{"formula": "BaCoN3", "sg": "C2/m", "xc": "r2SCAN and HSE06", "maximum polar LO phonon wavenumber [1/cm]": 1932}
{"formula": "Sr5(BO3)3F", "sg": "Pnma", "xc": "r2SCAN", "maximum polar LO phonon wavenumber [1/cm]": 1347}
{"formula": "SrMnOSe", "sg": "P2_1/m", "xc": "r2SCAN and HSE06", "maximum polar LO phonon wavenumber [1/cm]": 644}
{"formula": "ε-InSe", "xc": "r2SCAN and r2SCAN+rVV10", "maximum polar LO phonon wavenumber [1/cm]": 213}
{"formula": "MgSc2F8", "sg": "C2/m", "xc": "r2SCAN", "maximum polar LO phonon wavenumber [1/cm]": 736}
{"formula": "MgHg2Se2S", "sg": "Cmc2_1", "xc": "r2SCAN and r2SCAN+rVV10", "maximum polar LO phonon wavenumber [1/cm]": 377}
{"formula": "CdBeTe2", "sg": "Pmn2_1", "xc": "r2SCAN and r2SCAN+rVV10", "maximum polar LO phonon wavenumber [1/cm]": 470}
{"formula": "MgNi2O4", "sg": "I4_1/a", "xc": "PBEsol+U", "maximum polar LO phonon wavenumber [1/cm]": 670}
{"formula": "MgSiAsP", "sg": "Cc", "xc": "r2SCAN", "maximum polar LO phonon wavenumber [1/cm]": 498}
{"formula": "CrF3", "sg": "R-3c", "xc": "PBEsol+U", "maximum polar LO phonon wavenumber [1/cm]": 694}
{"formula": "MgV4O10", "sg": "P-1", "xc": "r2SCAN+U and HSE06", "maximum polar LO phonon wavenumber [1/cm]": 1006}
{"formula": "9R-BaMnO3", "sg": "R-3m", "xc": "r2SCAN+U and HSE06", "maximum polar LO phonon wavenumber [1/cm]": 730}
{"formula": "ScAlTe3", "sg": "Ama2", "xc": "r2SCAN and r2SCAN+rVV10", "maximum polar LO phonon wavenumber [1/cm]": 361}
{"formula": "CuGa2AsTe2", "sg": "I-4m2", "xc": "r2SCAN and r2SCAN+rVV10", "maximum polar LO phonon wavenumber [1/cm]": 262}
{"formula": "RbCdCl3", "sg": "Pnma", "xc": "r2SCAN and r2SCAN+rVV10", "maximum polar LO phonon wavenumber [1/cm]": 258}
{"formula": "CaWO4", "sg": "P2/c", "xc": "r2SCAN", "maximum polar LO phonon wavenumber [1/cm]": 926}
{"formula": "PbC12N4H10Cl2", "sg": "P-1", "xc": "r2SCAN and r2SCAN+rVV10", "maximum polar LO phonon wavenumber [1/cm]": 3191}
{"formula": "C4H12Cl2FeO4", "sg": "P21/c", "xc": "r2SCAN+rVV10 and HSE06", "maximum polar LO phonon wavenumber [1/cm]": 3498}
{"formula": "AuRhF6", "sg": "R-3", "xc": "r2SCAN and HSE06", "maximum polar LO phonon wavenumber [1/cm]": 554}
{"formula": "Na2BaPbO4", "sg": "I-42m", "xc": "r2SCAN", "maximum polar LO phonon wavenumber [1/cm]": 588}
{"formula": "La2Cu(SeO3)4", "sg": "P2_1/c", "xc": "r2SCAN and HSE06", "maximum polar LO phonon wavenumber [1/cm]": 849}
{"formula": "CsAgCl2", "sg": "P4/nmm", "xc": "r2SCAN and r2SCAN+rVV10", "maximum polar LO phonon wavenumber [1/cm]": 242}
{"formula": "half-Heusler ZrCoSb", "sg": "F-43m", "xc": "r2SCAN", "maximum polar LO phonon wavenumber [1/cm]": 288}
{"formula": "Ca4SmO(BO3)3", "sg": "Cm", "xc": "r2SCAN", "maximum polar LO phonon wavenumber [1/cm]": 1360}